Task: estimate the r2SCAN result for BaPd₄SnAs₂ (space group P4/mmm).
Answer: L* 75, a* 7, CIELAB b* 9 and C* (CIELAB color) 11

Q: What does HSE06 give for a Ge dopant on a P site (site 1 of 2) in ordered AlP₀.₅As₀.₅ (space group R3) (1 in 8) (remark: doubtful: it includes the strain energy of another functional's geometry)?
A: The substitution energy is 2.0 eV.

Task: estimate the r2SCAN result for IrV₂O₆ (space group P2₁/c).
Answer: crystallographic density D_x 7.12 g cm⁻³, ΔE vs. competing phases 19 meV atom⁻¹, E_coh 5.79 eV/atom and density of states at the Fermi energy 0.05 per eV per atom

Task: estimate the r2SCAN result for Sn₂AsS (space group R3̄m).
Answer: interband part of Im ε(ω) at a photon energy of 3 eV 20 and interband part of Im ε(ω) at a photon energy of 5 eV 4.3